{"formula": "ZnSiN2", "sg": "R3m", "xc": "PET-OMAD-S+D3(BJ) (machine-learned potential)", "unit-cell volume (hexagonal axes, 12 atoms) [Å³]": 123.1}
{"formula": "Ta5LaN4", "sg": "P2/m", "xc": "r2SCAN", "volume of the conventional unit cell [Å³]": 410.7, "number of atoms in the cell": 30, "volume per atom [Å³]": 13.69}
{"formula": "TaZrB2", "sg": "R-3m", "xc": "PET-MAD-S 1.6 (machine-learned potential)", "unit cell volume (hexagonal axes, Z = 3) [Å³]": 161.3}
{"formula": "TiBaF6", "sg": "P42/mcm", "xc": "r2SCAN", "unit cell volume (16 atoms) [Å³]": 252.0, "volume per atom [Å³]": 15.75}
{"formula": "IrAlCu6", "sg": "P4/mmm", "xc": "PBEsol", "unit cell volume [Å³]": 96.30, "number of formula units Z": 1}
{"formula": "Sr4S3", "sg": "R-3m", "xc": "r2SCAN", "cell volume (hexagonal axes) [Å³]": 2669, "number of formula units Z": 12}
{"formula": "Ge3TiO8", "sg": "P2/m", "xc": "PET-OMAD-S (machine-learned potential)", "cell volume (Z = 1) [Å³]": 115.8}
{"formula": "GeTiO2Se", "sg": "Pmm2", "xc": "vdW-DF-cx", "volume of the unit cell (Z = 1) [Å³]": 78.44}
{"formula": "half-Heusler InLiSi", "xc": "r2SCAN+rVV10", "conventional cell volume (12 atoms) [Å³]": 239.8}
{"formula": "Os3C4O4I8", "sg": "P-1", "xc": "r2SCAN+rVV10", "unit cell volume [Å³]": 506.5, "number of formula units Z": 1}
{"formula": "SnIrTi", "sg": "F-43m", "xc": "r2SCAN+rVV10", "volume of the conventional unit cell [Å³]": 232.9, "number of formula units Z": 4}
{"formula": "W3AlN5", "sg": "Pmn21", "xc": "r2SCAN", "unit cell volume [Å³]": 184.5, "number of formula units Z": 2, "volume per atom [Å³]": 10.25}
{"formula": "Cu3MoTi4", "sg": "P4/mmm", "xc": "r2SCAN", "unit cell volume [Å³]": 118.5, "number of formula units Z": 1}
{"formula": "FeU4Si3", "sg": "Pm", "xc": "r2SCAN", "volume of the unit cell [Å³]": 169.2, "number of formula units Z": 1, "volume per atom [Å³]": 21.15}
{"formula": "InPd4Mn2Sb", "sg": "R-3m", "xc": "MACE-MPA-0 (machine-learned potential)", "unit cell volume (hexagonal axes) [Å³]": 400.8, "number of formula units Z": 3, "volume per atom [Å³]": 16.70}
{"formula": "W2Co", "sg": "Fmmm", "xc": "PBEsol", "unit cell volume (12 atoms) [Å³]": 164.8}
{"formula": "InBP2", "sg": "P-3m1", "xc": "PBEsol", "unit cell volume [Å³]": 130.7, "number of atoms in the cell": 8}
{"formula": "FeB-type TiSi", "sg": "Pnma", "xc": "PBEsol", "volume of the conventional unit cell (8 atoms) [Å³]": 120.7, "volume per atom [Å³]": 15.09}
{"formula": "AgCrP2Se6", "sg": "C2", "xc": "r2SCAN+rVV10", "unit cell volume (20 atoms) [Å³]": 466.1}
{"formula": "FeCo5Te6", "sg": "R-3", "xc": "PBEsol", "conventional cell volume (hexagonal axes, Z = 3) [Å³]": 600.0}
{"formula": "ZnCaSe2", "sg": "R-3m", "xc": "HSE06", "cell volume (hexagonal axes) [Å³]": 269.0, "number of atoms in the cell": 12, "volume per atom [Å³]": 22.42}
{"formula": "PbLi2GeS4", "sg": "I-42m", "xc": "rVV10", "volume of the conventional unit cell [Å³]": 342.4, "number of formula units Z": 2, "volume per atom [Å³]": 21.40}
{"formula": "Ir3Cr", "sg": "Pm-3m", "xc": "r2SCAN", "volume of the unit cell [Å³]": 55.13, "number of formula units Z": 1, "volume per atom [Å³]": 13.78}
{"formula": "NpK2RbBr6", "sg": "P21/c", "xc": "r2SCAN+U", "unit cell volume (20 atoms) [Å³]": 775.4, "volume per atom [Å³]": 38.77}